Simulation summary

Task: estimate the r2SCAN+rVV10 result for CeEuO2Br2 (P4mm).
Answer: total magnetic moment per formula unit 0.00 μB

Q: What does DFT (r2SCAN) give for tetragonal BaAuIn3 (I4mm)?
A: The net magnetic moment per f.u. is 0.00 Bohr magnetons.

Task: estimate the r2SCAN+rVV10 result for HgZnTe2 (P-4m2).
Answer: net moment per formula unit 0.00 μB

Q: What does DFT (r2SCAN) give for tetragonal SrTi2As2O (P4/mmm)?
A: The magnetic moment is 0.00 μB per formula unit.

Task: estimate the r2SCAN+rVV10 result for orthorhombic Cs2Tl2PdSn2Te9 (Fmmm).
Answer: magnetic moment 0.00 μB/formula unit

Task: estimate the hybrid DFT (HSE06) result for huntite-type holmium aluminium borate (remark: 4f moments left out).
Answer: total magnetic moment per formula unit 0.00 μB

Q: What does DFT (r2SCAN) give for triclinic RbPuO3(SeO3) (P1)?
A: The total magnetic moment is 1.00 μB per formula unit.

Q: What does DFT (r2SCAN) give for CuCrO2 (R-3m)?
A: The magnetic moment per formula unit is 0.00 μB.

Q: What does r2SCANh give for tetragonal Ag2BeSiS4 (I-4)?
A: The total spin moment is 0.00 μB/formula unit.

Q: What does r2SCAN+U give for triclinic CoMnP2O7 (P1)?
A: The total spin moment is 0.00 μB per formula unit.

Task: estimate the DFT (r2SCAN) result for hexagonal DyZnSn (P6_3/mmc) (remark: 4f moments left out).
Answer: total magnetic moment 0.00 μB per formula unit

Task: estimate the DFT (r2SCAN) result for tetragonal Ti2Nb3Co4CuGe5 (I-4m2).
Answer: magnetic moment 0.00 μB/formula unit

Task: estimate the r2SCAN+U result for monoclinic BaCuPuO5 (C2/c).
Answer: total magnetic moment 0.00 μB per formula unit

Task: estimate the r2SCAN+rVV10 result for chalcopyrite BeGeAs2.
Answer: total magnetic moment 0.00 μB per formula unit

Q: What does DFT (r2SCAN) give for trigonal Fe2Ni7 (P-31m)?
A: The total spin moment is 10.71 μB/formula unit.

Task: estimate the DFT (r2SCAN) result for tetragonal Ba3Sc2O6 (I4/mmm).
Answer: magnetic moment per formula unit 0.00 μB

Q: What does optB88-vdW+SOC give for tetragonal V3Mn2Fe (P4/mmm)?
A: The magnetic moment is 0.37 μB per formula unit.

Q: What does BEEF-vdW give for trigonal LiTiTe2 (P-3m1)?
A: The net magnetic moment is 0.99 μB/formula unit.

Q: What does DFT (r2SCAN) give for Ni15Sb4As (P4/mmm)?
A: The total magnetic moment is 1.8 μB per formula unit.

Task: estimate the DFT (r2SCAN) result for cubic spinel cobalt ferrite.
Answer: total magnetic moment 6.75 μB/formula unit

Task: estimate the DFT (r2SCAN) result for tetragonal TiAg3 (P4/nmm).
Answer: total magnetic moment 0.00 μB per formula unit

Q: What does r2SCAN+rVV10 give for tetragonal Ga2SnTe4 (I-4)?
A: The magnetic moment is 0.00 μB/formula unit.

Q: What does DFT (r2SCAN) give for Na2LiCrF7 (Ima2) (remark: another spin order may be lower)?
A: The total spin moment per formula unit is 2.00 μB.

Q: What does DFT (r2SCAN) give for orthorhombic MnCo4Ga3 (Pmmm)?
A: The magnetic moment is 5.08 μB/formula unit.

Q: What does DFT (PBE) give for Mo2F5 (C2/c) (remark: not the ground state)?
A: The total magnetic moment is 7.0 μB/formula unit.

Task: estimate the DFT (r2SCAN) result for FeCo2 (P2/m).
Answer: magnetic moment 6.62 μB/formula unit

Q: What does r2SCAN+rVV10 give for BaMg2PdH8 (P-3m1)?
A: The total magnetic moment is 0.00 μB/formula unit.

Q: What does r2SCAN+SOC give for orthorhombic Ni3Pd3AgBi (Amm2) (remark: another spin order may be lower)?
A: The total spin moment per formula unit is 1.50 μB.

Task: estimate the DFT (r2SCAN) result for WMn8Ru3 (P3m1).
Answer: net moment 0.00 μB/formula unit

Task: estimate the r2SCAN+rVV10 result for gamma-zirconium monohydride.
Answer: net magnetic moment 0.00 μB/formula unit

Q: What does DFT (PBEsol) give for monoclinic MnFe2Ni3 (P2/m) (remark: another spin order may be lower)?
A: The net magnetic moment is 8.69 μB/formula unit.

Task: estimate the DFT (r2SCAN) result for rhombohedral V3Fe5CuGe (R3m) (remark: the magnetic order is undecided).
Answer: net moment per formula unit 7.5 μB